With DFT-r2SCAN, we obtain for NbNi5Cu2 (I4/mmm, No. 139) a 4d orbital population per Nb atom (occupied states) of 4.4, an occupied Nb 4d band center relative to the Fermi level of -3.49 eV, a 3d orbital population per Ni atom (occupied states) of 8.9, an occupied Ni 3d band center relative to the Fermi level of -2.00 eV, a 3d orbital population per Cu atom (occupied states) of 9.8 and an occupied Cu 3d band center relative to the Fermi level of -2.88 eV.